Fe3Si (space group Fm-3m) by rev-vdW-DF2 => net moment 4.93 μB/formula unit
monoclinic BiSbS2I2 (space group P2_1/m) by r2SCAN+rVV10 => total spin moment 0.00 μB per formula unit
RbSbCrO4 (space group R-3) by PBE+U (remark: another spin order may be lower) => magnetic moment 3.00 μB per formula unit
monoclinic Co8Ni3 (space group C2/m) by GGA-PBEsol => net magnetic moment 15.02 μB per formula unit
CrO2 (space group I4/m) by r2SCAN+U => total magnetic moment per formula unit 2.00 μB
triclinic LiYMo2O8 (lithium yttrium double molybdate) (space group P-1) by r²SCAN => total spin moment 0.00 μB per formula unit
monoclinic FeCoB2 (space group P2_1/m) by GGA-PBE (remark: other calculations of this phase find no net moment) => total magnetic moment 1.04 μB/formula unit
trigonal Cr2Ti2C3Si (space group P3m1) by LDA => magnetic moment per formula unit 0.26 μB
Zn2FeRu(P2O7)2 (space group P-1) by r2SCAN+rVV10 (remark: the magnetic order is undecided) => magnetic moment 4.00 μB/formula unit
orthorhombic Cd4Co6MoO16 (space group Fmm2) by r²SCAN => total spin moment 0.00 μB per formula unit
cubic Tl2SrO4 (space group Fd-3m) by r²SCAN => net moment 0.00 μB/formula unit
orthorhombic Hf2SiO6 (space group Imm2) by r²SCAN => total magnetic moment 0.00 μB per formula unit
monoclinic AgMgPS4 (space group Pc) by r2SCAN+rVV10 => magnetic moment 0.00 μB per formula unit
trigonal BaNiTeO6 (space group P312) by r2SCAN+rVV10 => net moment 0.00 μB per formula unit
cubic Cs2S (caesium sulphide) (space group Fm-3m) by r²SCAN => magnetic moment per formula unit 0.00 μB
tetragonal Nb4MoMn (space group P4/mmm) by r²SCAN => net moment per formula unit 0.00 μB
rhombohedral CoTi4(PO4)6 (space group R-3) by r2SCAN+U (remark: the magnetic order is undecided) => net magnetic moment 3.00 μB per formula unit
monoclinic Na(BF4)Ne (space group Pc) by r²SCAN => net magnetic moment 0.00 μB/formula unit
Pd2AuGa (space group P4/mbm) by r²SCAN => net moment per formula unit 0.00 μB
hexagonal NdAsO4 (neodymium(III) arsenate) (space group P6_222) by r²SCAN (remark: 4f moments left out) => net moment per formula unit 0.00 μB
monoclinic Cs3Al2S4Br (space group C2/m) by GGA-PBE => magnetic moment 0.00 μB/formula unit
tetragonal UPt2Si2 (space group I4/mmm) by HSE => magnetic moment 0.26 μB/formula unit
orthorhombic Pd2NiCd (space group Pmm2) by GGA-PBE => net magnetic moment per formula unit 0.32 μB
tetragonal RhTl (space group P4/mmm) by r2SCAN+rVV10 => net moment 0.00 μB per formula unit
orthorhombic Ce2S3 (dicerium trisulfide) (space group Pnma) by r²SCAN => magnetic moment 1.91 μB/formula unit
Ba3U2VO9 (space group P-3m1) by r2SCAN+U => net moment 0.00 μB per formula unit
rhombohedral RuPt2AgCu4 (space group R-3m) by r²SCAN (remark: another spin order may be lower) => magnetic moment per formula unit 2.29 μB
rhombohedral CrGeTe3 (CGT) (space group R-3) by r2SCANh => total spin moment per formula unit 3.0 μB
orthorhombic La2Ni5Pt5 (space group Pmmm) by r²SCAN => magnetic moment per formula unit 0.00 μB
rhombohedral TiNBr (titanium nitride bromide) (space group R-3m) by r2SCAN+D4 => net moment 0.00 μB/formula unit
orthorhombic VPt5 (space group Cmmm) by MS-B86bl (remark: other calculations of this phase find no net moment) => net moment 1.12 μB/formula unit
CsTmS2 (space group R-3m) by GGA-PBEsol (remark: other calculations of this phase find no net moment) => total spin moment 2.0 μB/formula unit